DFT results

Task: estimate the r2SCAN+rVV10 result for melt-quenched amorphous C:H (74 at.% C and 26 at.% H, mass density 1.792 g cm⁻³) (remark: a learned potential made the glass).
Answer: vibrational entropy S$_{vib}$ at 300 K 0.710 k_B per atom and zero-point vibrational energy (ZPVE) 200 meV atom⁻¹

Task: estimate the r2SCAN+U result for Ni$_4$Pd$_2$O$_9$ in P$\bar{3}$c1, No. 165.
Answer: E$_{hull}$ 40 meV atom⁻¹, total DOS at the Fermi energy 0.24 per eV per atom, bare Sommerfeld coefficient 8.7 mJ/(mol K²) and ρ$_{calc}$ 6.63 g/cm^3

Task: estimate the r²SCAN result for MgAgAs-type ErPtSb.
Answer: lattice vibrational entropy at 50 K 16.2 J/(mol K), lattice vibrational entropy at 100 K 48.6 J/(mol K), lattice vibrational entropy at 200 K 93.9 J/(mol K), lattice vibrational entropy at 298 K 122.7 J/(mol K), lattice vibrational entropy at 600 K 174.0 J/(mol K) and lattice vibrational entropy at 1000 K 212.1 J/(mol K)

Q: What does PBEsol+DMFT give for IrRhAl$_6$ in C2/m, No. 12?
A: The electronic specific heat coefficient is 4.160 mJ/(mol K²).

Q: What does PBEsol+DMFT give for HfTi$_2$N in Cmmm, No. 65?
A: The electronic specific heat coefficient is 3.976 mJ/(mol K²).

Q: What does r2SCAN+rVV10 give for Ba4PdBi8 in Pmm2?
A: The E$_{hull}$ is 31 meV atom⁻¹, the cohesive energy (E$_{coh}$) is 3.36 eV per atom, the total DOS at the Fermi energy is 0.39 per eV per atom, the bare Sommerfeld coefficient is 11.8 mJ/(mol K²), the ρ$_{calc}$ is 8.55 g/cm^3 and the SOC-corrected formation energy is -0.782 eV per atom.

Q: What does PET-OMAD-S (machine-learned potential) give for ordered In$_{0.75}$Ga$_{0.25}$N in Cm, No. 8?
A: The α$_V$/3 (300 K) is 4.138 ×10⁻⁶ K⁻¹, the Grüneisen parameter at 300 K is 0.772, the C$_P$(T = 300 K) is 38.80 J/(mol K) and the entropy at 298.15 K is 43.78 J/(mol K).

Q: What does r²SCAN give for TiVW$_{14}$ in Cmmm, No. 65?
A: The E$_{hull}$ is 14 meV atom⁻¹, the cohesive energy (E$_{coh}$) is 7.60 eV per atom, the total DOS at the Fermi energy is 0.35 per eV per atom, the bare Sommerfeld coefficient is 13.4 mJ/(mol K²), the ρ$_{calc}$ is 17.67 g/cm^3 and the SOC-corrected formation energy is -0.041 eV per atom.

Q: What does r²SCAN give for HfPd$_5$Zn in P4/mmm, No. 123?
A: The E$_{hull}$ is 88 meV atom⁻¹, the cohesive energy (E$_{coh}$) is 4.67 eV per atom, the total DOS at the Fermi energy is 0.35 per eV per atom, the bare Sommerfeld coefficient is 5.74 mJ/(mol K²), the ρ$_{calc}$ is 11.48 g/cm^3 and the SOC-corrected formation energy is -0.619 eV per atom.

Q: What does r²SCAN give for Ta$_3$Nb$_6$Pt in P2$_1$/m, No. 11?
A: The E$_{hull}$ is 33 meV atom⁻¹, the cohesive energy (E$_{coh}$) is 6.99 eV per atom, the total DOS at the Fermi energy is 0.86 per eV per atom, the bare Sommerfeld coefficient is 20.2 mJ/(mol K²), the ρ$_{calc}$ is 12.16 g/cm^3 and the SOC-corrected formation energy is -0.176 eV per atom.

Task: estimate the r²SCAN result for PdIn.
Answer: ΔV/V on formation from the elements -15.4 %, formation enthalpy -110.6 kJ/mol and energy relative to the lowest-energy decomposition products 0.132 kJ/mol

Q: What does r²SCAN give for Rh5CuIn6 in P2/m?
A: The E$_{hull}$ is 58 meV atom⁻¹, the cohesive energy (E$_{coh}$) is 4.20 eV per atom, the total DOS at the Fermi energy is 0.40 per eV per atom, the bare Sommerfeld coefficient is 11.4 mJ/(mol K²) and the ρ$_{calc}$ is 10.63 g/cm^3.

Task: estimate the PBEsol+DMFT result for Ti$_2$Se in P6$_3$/mmc, No. 194.
Answer: electronic specific heat coefficient 5.277 mJ/(mol K²)

Task: estimate the r²SCAN result for K$_2$Li(NH$_2$)$_3$ in P4$_2$/m, No. 84.
Answer: lattice vibrational entropy at 50 K 20 J/(mol K), lattice vibrational entropy at 100 K 66 J/(mol K), lattice vibrational entropy at 200 K 155 J/(mol K), lattice vibrational entropy at 298 K 224 J/(mol K), lattice vibrational entropy at 600 K 370 J/(mol K) and lattice vibrational entropy at 1000 K 490 J/(mol K)

Task: estimate the r²SCAN result for BaGaGeH in P3m1.
Answer: heat capacity C$_v$ at 50 K 31.6 J/(mol K), heat capacity C$_v$ at 100 K 56.0 J/(mol K), heat capacity C$_v$ at 200 K 70.4 J/(mol K), heat capacity C$_v$ at 298 K 77.2 J/(mol K), heat capacity C$_v$ at 600 K 90.0 J/(mol K) and heat capacity C$_v$ at 1000 K 95.6 J/(mol K)

Q: What does r²SCAN give for Ca$_2$ZnSbN in P4/mmm, No. 123?
A: The E$_{hull}$ is 49 meV atom⁻¹, the cohesive energy (E$_{coh}$) is 3.48 eV per atom, the total DOS at the Fermi energy is 0.09 per eV per atom, the bare Sommerfeld coefficient is 1.00 mJ/(mol K²), the ρ$_{calc}$ is 4.66 g/cm^3 and the SOC-corrected formation energy is -0.887 eV per atom.

Q: What does PBEsol+DMFT give for body-centered cubic vanadium metal (V)?
A: The electronic specific heat coefficient is 5.547 mJ/(mol K²).
Experiment gives V (Im-3m) a Sommerfeld coefficient of 9.82 mJ/(mol K²).

Q: What does r²SCAN give for amorphous Ta60Hf35N5 (remark: a learned potential made the glass; some cells are partly ordered)?
A: The vibrational entropy S$_{vib}$ at 300 K is 4.88 k_B per atom and the zero-point vibrational energy (ZPVE) is 25.2 meV atom⁻¹.

Q: What does r2SCAN+rVV10 give for rock-salt lanthanum monoantimonide (LaSb)?
A: The lattice vibrational entropy at 50 K is 13.2 J/(mol K), the lattice vibrational entropy at 100 K is 36.8 J/(mol K), the lattice vibrational entropy at 200 K is 67.8 J/(mol K), the lattice vibrational entropy at 298 K is 87.0 J/(mol K), the lattice vibrational entropy at 600 K is 121.6 J/(mol K) and the lattice vibrational entropy at 1000 K is 147.0 J/(mol K).

Q: What does r²SCAN give for Ca$_2$Nb$_2$O$_7$ (calcium pyroniobate) in P$\bar{1}$, No. 2?
A: The heat capacity C$_v$ at 50 K is 36 J/(mol K), the heat capacity C$_v$ at 100 K is 99 J/(mol K), the heat capacity C$_v$ at 200 K is 173 J/(mol K), the heat capacity C$_v$ at 298 K is 210 J/(mol K), the heat capacity C$_v$ at 600 K is 253 J/(mol K) and the heat capacity C$_v$ at 1000 K is 266 J/(mol K).
As measured, Ca2Nb2O7 (phase not stated) has a heat capacity of 218.1 J/(mol K) (298.15 K).

Q: What does r²SCAN give for Hf$_2$Zr$_{13}$ in P$\bar{1}$, No. 2?
A: The E$_{hull}$ is 37 meV atom⁻¹, the cohesive energy (E$_{coh}$) is 5.76 eV per atom, the total DOS at the Fermi energy is 0.83 per eV per atom, the bare Sommerfeld coefficient is 29.4 mJ/(mol K²), the ρ$_{calc}$ is 7.37 g/cm^3 and the SOC-corrected formation energy is 0.024 eV per atom.

Task: estimate the PBEsol+DMFT result for Hf2NiIr in Fm-3m.
Answer: electronic specific heat coefficient 8.324 mJ/(mol K²)

Q: What does r²SCAN give for CaPtIn in Pnma?
A: The heat capacity C$_v$ at 50 K is 32.7 J/(mol K), the heat capacity C$_v$ at 100 K is 57.6 J/(mol K), the heat capacity C$_v$ at 200 K is 69.6 J/(mol K), the heat capacity C$_v$ at 298 K is 72.6 J/(mol K), the heat capacity C$_v$ at 600 K is 74.1 J/(mol K) and the heat capacity C$_v$ at 1000 K is 74.7 J/(mol K).

Task: estimate the r²SCAN result for V3CrC in C2/m.
Answer: E$_{hull}$ 82 meV atom⁻¹, cohesive energy (E$_{coh}$) 5.28 eV per atom, total DOS at the Fermi energy 0.35 per eV per atom, bare Sommerfeld coefficient 4.10 mJ/(mol K²) and ρ$_{calc}$ 6.21 g/cm^3